Simulation summary

[r2SCAN+rVV10] Ni2Cu3Ag3Al2 (Pm): calculated E_gap = 0.00 eV
[r2SCAN+U] Cs1 Fe1 O8 S2 (P-3): K0 = 29 GPa
[r2SCAN+rVV10] Rb2BaInAs2 (Pmc21): cell volume per atom = 33.8 Å3/atom
[HSE06] bixbyite In2O3, O–O defect pair (O_i–O_i) (remark: shallow levels aren't counted): highest charge state in which the defect is stable = 2 e, lowest stable net charge = -2 e
[r²SCAN] Bi2 Cr1 Ti8 (Immm): PDOS(EF) of titanium 3d orbitals per eV per atom of Ti = 0.77, PDOS(EF) of chromium 3d orbitals per eV per atom of Cr = 0.39, PDOS(EF) of bismuth 6s orbitals per eV per atom of Bi = 0.006, PDOS(EF) of bismuth 6p orbitals per eV per atom of Bi = 0.088
[r2SCAN+rVV10] Pb2 Se3 (R-3c): electronic density of states near the Fermi level (within about 0.2 eV) = 0.806 states/eV per atom
[PBEsol] Al1 Au4 Mg3 (P4/mmm): cell volume per atom = 16.9 Å3/atom
[r²SCAN] Al1 As3 Ga2 (I-4m2): elastic shear modulus = 47 GPa, tensile modulus = 116 GPa
[r²SCAN] (201)-oriented As1 Ga2 Rh5 surface (Pbam), outermost layer RhGa, subsurface Rh: outward displacement of the outermost Ga atoms relative to the slab centre = 0.03 Å, outward displacement of the outermost Rh atoms relative to the slab centre = -0.16 Å
[r2SCAN+U] hexagonal elpasolite Cs2NaCrF6: electron DOS mass mde = 10 m0, effective density of states in the conduction band at room temperature = 8.5e+20 per cm³, energy of the next same-spin conduction band above the lowest conduction band = 0.03 eV, spin splitting between the conduction band edges = 0.86 eV, mdh* = 27 m0, Nv at room temperature = 3.4e+21 per cm³
[r2SCAN+rVV10] C3HI2NS (P21/c): energy above the hull (EAH) = 386 meV/atom, crystal binding energy relative to isolated atoms = 4.25 eV atom⁻¹, mass per unit volume = 3.29 g/cm³, spin-orbit-corrected formation energy per atom = 0.289 eV atom⁻¹
[r²SCAN] In5 Ni1 (Pmma): K0 = 60 GPa